First-principles data

Q: What does r²SCAN+U give for 9R-BaMnO3 [R-3m]?
A: The mean linear thermal expansion (1000 K) is 12.8 ppm/K and the mean linear thermal expansion (1300 K) is 12.9 ppm/K.

Q: What does r2SCAN give for Zr5NiSb3 [P63/mcm]?
A: The mean linear thermal expansion (1000 K) is 10.6 ppm/K.

Task: estimate the r²SCAN+U result for monoclinic CaMoO3 [P21/c].
Answer: mean linear thermal expansion (100 K) 3.1 ppm/K, mean linear thermal expansion (200 K) 6.2 ppm/K, mean linear thermal expansion (300 K) 7.6 ppm/K, mean linear thermal expansion (400 K) 8.4 ppm/K, mean linear thermal expansion (500 K) 8.8 ppm/K and mean linear thermal expansion (700 K) 9.2 ppm/K
Experimentally, CaMoO3 (perovskite, Pnma) has a linear thermal expansion coefficient of 11 10⁻⁶/K (300 to 1273 K, oxygen-deficient, in air, N2 or H2).

Task: estimate the r2SCAN result for LaMgPd [P-62m].
Answer: mean linear thermal expansion (1000 K) 15.8 ppm/K